Simulation summary

formula, symmetry, system, theory, "superconducting critical temperature Tc (isotropic Migdal–Eliashberg, r2SCAN, with any spin–orbit coupling correction) [K]"
WC-type ruthenium monoboride, -, spin-orbit: if heavy, isotropic Eliashberg theory in r2SCAN, 0.0
tetragonal LaB2C2, "P4/mbm, #127", spin-orbit: if heavy, isotropic Eliashberg theory in r2SCAN, 0.1
cubic Pd3S4, "Fd-3m, #227", -, isotropic Eliashberg theory in r2SCAN, 0.0